Simulation summary

At the DFT (r2SCAN) level, orthorhombic TiTa5Mn6 intermetallic (space group Cmmm) shows a unscreened plasma energy of free electrons of 4.71 eV, a least unscreened plasma energy over polarisations of 4.59 eV, a lowest plasmon of 22.26 eV, a sunlight absorbed by an opaque piece of 44 %, a daylight through a 10 nm film of 10 % and a width of hyperbolic range of 0.00 eV.
At the DFT (PBEsol) level, trigonal Sn2NbSr2BaO9 (space group P3m1) shows a formation energy of -2.46 eV per atom.
At the hybrid DFT (HSE06) level, cubic Ni2In intermetallic (space group Fd-3m) shows a lowest optical phonon at the zone centre (negative if imaginary) of 81.40 cm⁻¹.
At the r2SCAN+rVV10 shifted to the HSE06 gap level, RbNaTe (space group P4/nmm) shows a refractive index at 589 nm (across c) of 2.15 and a refractive index at 589 nm (along c) of 2.18.
At the DFT (PBEsol) level, hexagonal magnesium tantalum oxide Mg4Ta2O9 (space group P63/m) shows a lowest optical phonon at the zone centre (negative if imaginary) of -141.5 cm⁻¹, a mean electronic relative permittivity of 3.761, a long-wavelength refractive index (mean over directions) of 1.939 and a birefringence (extraordinary less ordinary index) of -0.131.
According to PET-OMat (a learned potential that was trained on PBE), at its own relaxed structure and not DFT's, rutile titanium dioxide (space group P42/mnm) has a formation energy of -3.00 eV per atom. When it is measured, the formation enthalpy is -226 kcal/mol (rutile, 298 K).
According to DFT (r2SCAN), monoclinic Sc6C2Se3S (space group C2/m) has a plasma frequency of 3.45 eV, a rms Fermi velocity of 4.78 ×10⁵ m/s, a resistivity times mean free path of 20.5 ×10⁻¹⁶ Ω m², a lowest plasma frequency of 2.34 eV, a highest plasma frequency of 3.95 eV and a resistivity times mean free path along best axis of 16.0 ×10⁻¹⁶ Ω m².
At the DFT (r2SCAN) level, monoclinic palladium indium antimonide Pd8InSb2 (space group C2/m) shows a resistivity times mean free path along worst axis of 18.7 ×10⁻¹⁶ Ω m².
At the r2SCAN+rVV10 level, glassy AlSiON (20.9 at.% Al, 16.4 at.% Si, 59.5 at.% O and 3.1 at.% N) (remark: a learned potential made the glass) shows a harmonic heat capacity (100 K) of 0.240 J/(g K), a harmonic heat capacity (150 K) of 0.404 J/(g K), a harmonic heat capacity (200 K) of 0.546 J/(g K), a harmonic heat capacity (250 K) of 0.664 J/(g K), a harmonic heat capacity (300 K) of 0.761 J/(g K) and a harmonic heat capacity (400 K) of 0.902 J/(g K).
According to r2SCAN+U+rVV10, tetragonal potassium copper bromide K4Cu3Br10 (space group I4/mmm) has a plasma frequency of 2.20 eV, a rms Fermi velocity of 4.36 ×10⁵ m/s, a resistivity times mean free path of 48.6 ×10⁻¹⁶ Ω m², a lowest plasma frequency of 0.41 eV, a highest plasma frequency of 2.68 eV and a resistivity times mean free path along best axis of 33.1 ×10⁻¹⁶ Ω m².
At the r2SCAN+rVV10 level, trigonal SnSiSe3 (space group P-31m) shows a mean Bader charge (Sn) of 1.05 e, a mean Bader charge (Si) of 1.66 e and a mean Bader charge (Se) of -0.91 e.
At the DFT (r2SCAN) level, cubic vanadium manganese antimonide VMnSb (space group F-43m) shows a states at Fermi level with spin-orbit coupling of 0.45 per eV per atom.